DFT results

BePb2SnTe4 (P2/m); PET-MAD-S 1.6 (machine-learned potential); conventional cell volume 242.3 Å³; number of atoms in the cell 8; volume per atom 30.29 Å³
BaPd2O4 (I41/a); r²SCAN; conventional cell volume (28 atoms) 409.1 Å³
Pt5Ni4Ag (P4/mmm); EAM (force field); conventional cell volume 132.2 Å³; number of formula units Z 1
NaAg3SnTe4 (P-43m); GGA-PBEsol; conventional cell volume 295.4 Å³; number of formula units Z 1; volume per atom 32.82 Å³